Calculated properties

Tutton's salt (NH4)2Mg(SO4)2·6H2O; r2SCAN+rVV10; energy above hull 0.0 meV/atom; cohesive energy 3.86 eV/atom; density 1.79 g/cm³ [expt.: density 1.72 g/cm³ (boussingaultite, given as specific gravity)]
In2TeSe4 (I4/m), As on Se's site; hybrid DFT (HSE06); transition level above valence band (+1/0) 0.38 eV; transition level below conduction band (+1/0) 1.67 eV; transition level above valence band (0/-1) 0.66 eV; transition level below conduction band (0/-1) 1.39 eV
monoclinic KLiYF5 (KLYF) (#14); DFT (r2SCAN); elastic constant (C44) 27.4 GPa; elastic constant (C55) 37.8 GPa; elastic constant (C66) 24.5 GPa; elastic constant (C15) 7.8 GPa; elastic constant (C25) 3.2 GPa; elastic constant (C35) 14.9 GPa
triclinic La3(BO3)S3 (#2); DFT (r2SCAN); r2SCAN gap without the coupling 1.99 eV
Sc2Pd4GaSi (Amm2); DFT (r2SCAN); bulk modulus 143 GPa
tetragonal ScMnPt6 (#123); DFT (r2SCAN) (remark: metallic, and in good metals electrons carry most of the heat); electronic thermal conductivity by Wiedemann Franz at 300 K (PBEsol) 49 W/(m K); bulk over shear modulus 2.38; longitudinal sound speed 4.49 km/s; transverse sound speed 2.33 km/s; mean sound speed 2.61 km/s; Debye temperature 313 K; minimum lattice thermal conductivity 0.82 W/(m K)
SrPdZn2 (R3m); DFT (r2SCAN); mean Bader charge (Sr) 1.37 e; mean Bader charge (Pd) -1.11 e; mean Bader charge (Zn) -0.13 e
orthorhombic ZnBe2S3 (#43), S-on-Zn antisite defect; r2SCAN with HSE06 band edges; unpaired electrons (charge +2) 0.00; unpaired electrons (charge +1) 1; unpaired electrons (charge 0) 0.00; unpaired electrons (charge -1) 1; unpaired electrons (charge -2) 0.00
monoclinic ordered SnS0.75Se0.25Te (#8), neutral Se vacancy, 48-atom cell; DFT (LDA); density of states within about 0.4 eV of the Fermi level 0.335 states/eV per atom
tetragonal SrPt2Sb2 (001) surface (#129), Pt-terminated, with 2 Sb beneath; DFT (r2SCAN); work function 4.7 eV
monoclinic ordered HfSe1.5S1.5 (#6); r2SCAN+rVV10 and r2SCAN; elastic constant (C46) 1.4 GPa
tetragonal Y2ZrN3 (#139); PET-OMAD-S (machine-learned potential); elastic constant C44 132.6 GPa; Poisson's ratio (Hill average) 0.214; longitudinal speed of sound in a polycrystal 7.733 km/s; transverse speed of sound in a polycrystal 4.666 km/s; elastic Debye temperature 648.0 K
TlSbP2S6 (P21), Br on S's site, site 2a at 0.33 0.42 0.0; hybrid DFT (HSE06); transition level above valence band (+1/-1) 1.56 eV; transition level below conduction band (+1/-1) 1.08 eV
chalcopyrite In0.5Ga0.5Sb; hybrid DFT (HSE06); calculated least direct gap 0.57 eV; calculated band gap with spin-orbit coupling 0.32 eV; calculated least direct gap with spin-orbit coupling 0.32 eV [expt.: In0.5Ga0.5Sb (alloy, F-43m): band gap 0.43 eV, band gap 0.34 eV]
rhombohedral TlPrIn2I6 (#146); r2SCAN+rVV10; electron mass (in the ab plane) 2.7 m_e; electron mass (along c) 1.7 m_e
monoclinic NiPtGeO5 (#7); r2SCAN+U; calculated band gap 0.6 eV
tetragonal La2Bi (#139); hybrid DFT (HSE06); volume 34 Å³ per atom
Ba2Zn2I (R-3m); r2SCAN+rVV10; mean Bader basin volume (Ba) 31.5 Å³; mean Bader basin volume (Zn) 28.0 Å³; mean Bader basin volume (I) 53.1 Å³
hexagonal Pd2Pb3 (#194); rVV10; density of states within about 0.2 eV of the Fermi level 0.440 states/eV per atom
a-O60Ga40, N-on-O substitution, mean over sites; hybrid DFT (HSE06) (remark: this method failed its lab check; a learned potential made the glass); effective correlation energy U (charge 0) 0.07 eV
monoclinic YCd4O(BO3)3 (010) surface (#8), O-terminated, with B beneath; DFT (r2SCAN); outer atoms move out from slab middle (O) -0.21 Å
tetragonal DyBi2O4Cl (#123); DFT (r2SCAN) (remark: without LO-TO splitting); top optical phonon 553 cm⁻¹
tetragonal BiGaAlSe4 (#126); r2SCAN+rVV10; mean on site force constant (Bi) 86 N/m; mean on site force constant (Ga) 160 N/m; mean on site force constant (Al) 169 N/m; mean on site force constant (Se) 122 N/m
C11H16N6O6 (P-1); r2SCAN+rVV10; energy of formation -0.5 eV per atom